r2SCAN+rVV10 predicts that the cubic ScPtSb(110)/cubic Cu₃TaSe₄(110) interface has a work of separation of 1.14 J m-2, a minimum distance across the interface d_min of 2.54 Å and an interface dipole potential of -1.17 eV.

r2SCAN+rVV10 predicts that P63mc AlN(10-10) on I41/amd ScVO4(110) has a work of separation of 2.25 J m-2, a minimum distance across the interface d_min of 1.74 Å and an interface dipole potential of -0.746 eV.